ZrNb3Zn8 in P3m1, no. 156 / r²SCAN / E_hull 24 meV per atom / cohesive energy 3.31 eV atom⁻¹ / DOS at the Fermi level 0.47 per eV per atom / bare Sommerfeld coefficient 13.4 mJ/(mol K²) / crystal density 8.13 g/cc
Nb5Zn in Cmmm, no. 65 / r²SCAN / E_hull 52 meV per atom / cohesive energy 5.62 eV atom⁻¹ / DOS at the Fermi level 0.98 per eV per atom / bare Sommerfeld coefficient 13.86 mJ/(mol K²) / crystal density 8.45 g/cc